1. orthorhombic Cu2O3 (space group Fdd2), interstitial Cu: r²SCAN with HSE06 band edges (remark: further charges may be stable) ZPL position for electron capture by a center of charge +3 1.01 eV, Franck-Condon shift d_FC for capture of an electron by a center of charge +3 0.05 eV, luminescence band maximum for radiative capture of an electron by the defect with charge +3 0.97 eV, emission FWHM at 300 K for electron capture in charge state +3 0.12 eV
2. monoclinic AlNbO4 (space group C2/m), interstitial Al: r²SCAN with HSE06 band edges no-phonon line energy for hole trapping by the defect in charge state +2 3.52 eV, lattice relaxation energy for hole capture by the +2 charge state 0.81 eV, average phonon energy for hole capture in charge state +2 94 meV, classical activation barrier to radiationless hole capture at a centre of charge +2 2.26 eV, PL band maximum ħω_max for radiative capture of a VBM hole in charge state +2 2.71 eV, luminescence band width at 300 K for capture of a hole by the defect with charge +2 0.67 eV
3. monoclinic Y2(CN2)3 (space group C2/m), interstitial Y: r²SCAN with HSE06 band edges ZPL position for electron capture by a center of charge +3 1.90 eV, Franck-Condon shift d_FC for capture of an electron by a center of charge +3 0.58 eV, avg. phonon energy (e⁻ capture at q = +3) 74 meV, luminescence band maximum for radiative capture of an electron by the defect with charge +3 1.32 eV, emission FWHM at 300 K for electron capture in charge state +3 0.51 eV
4. rhombohedral InBr3 (space group R-3), Sn dopant on an In site: r²SCAN+rVV10 with HSE06 band edges no-phonon line energy for hole trapping by the defect in charge state 0 2.14 eV, lattice relaxation energy for hole capture by the 0 charge state 0.70 eV, average phonon energy for hole capture in charge state 0 17 meV, HR factor S, lower limit (h⁺ capture, charge state 0) 40.8, classical activation barrier to radiationless hole capture at a centre of charge 0 0.74 eV, PL band maximum ħω_max for radiative capture of a VBM hole in charge state 0 1.44 eV